{"formula": "Co4HfIn4Pt4Zr3", "sg": "P-43m", "case": "spins parallel", "xc": "HISS", "density of states within about 0.4 eV of the Fermi level [states/eV per atom]": 0.130, "spin polarisation near the Fermi level [%]": 75.89, "largest spin moment on one atom [μB]": 1.907}
{"formula": "SrMgAlSn2", "sg": "I-4m2", "case": "Ga substituting for Sn, 1 in 10", "xc": "rev-vdW-DF2", "density of states within about 0.4 eV of the Fermi level [states/eV per atom]": 0.393}
{"formula": "Sc3Rh2Sn", "sg": "P4/mmm", "xc": "GGA-PBEsol", "density of states within about 0.4 eV of the Fermi level [states/eV per atom]": 0.515}
{"formula": "HfWSi", "sg": "Pnma", "case": "Au substituting for Hf, 1 in 8", "xc": "LDA", "density of states within about 0.4 eV of the Fermi level [states/eV per atom]": 0.374}
{"formula": "NbRhSi", "sg": "Pnma", "case": "Nb_Rh^0 center, 24-atom cell", "xc": "GGA-PBEsol", "density of states within about 0.4 eV of the Fermi level [states/eV per atom]": 0.517}
{"formula": "C3NbTaW2", "sg": "R3m", "case": "W_Nb^0 center, 28-atom cell", "xc": "r²SCAN+SOC", "density of states within about 0.4 eV of the Fermi level [states/eV per atom]": 0.441}
{"formula": "AlPtW6", "sg": "Pm-3", "xc": "N12-SX", "density of states within about 0.4 eV of the Fermi level [states/eV per atom]": 0.275}
{"formula": "ReS7SeW3", "sg": "P3m1", "case": "Te_S center (site 7 of 7), 1 in 21", "xc": "SOGGA11", "density of states within about 0.4 eV of the Fermi level [states/eV per atom]": 0.224}
{"formula": "Ca2PtSi", "sg": "R3m", "xc": "BEEF-vdW", "density of states within about 0.4 eV of the Fermi level [states/eV per atom]": 0.685}
{"formula": "Cu5MgS5Se", "sg": "P3m1", "case": "+1.5% biaxial strain in the (0001) plane, other dimensions held", "xc": "GGA-PBEsol", "density of states within about 0.4 eV of the Fermi level [states/eV per atom]": 0.682, "energy relative to the unstrained cell [meV/atom]": 4.458, "mean in-plane stress, positive in tension [GPa]": 2.679}
{"formula": "GePb2", "sg": "P-3m1", "xc": "r²SCAN", "density of states within about 0.4 eV of the Fermi level [states/eV per atom]": 0.513}
{"formula": "Ni3P4PdTi2Zr", "sg": "Pm", "case": "+1.5% biaxial strain in the (001) plane", "xc": "r²SCAN", "density of states within about 0.4 eV of the Fermi level [states/eV per atom]": 0.408, "energy relative to the unstrained cell [meV/atom]": 5.138, "mean in-plane stress, positive in tension [GPa]": 3.978}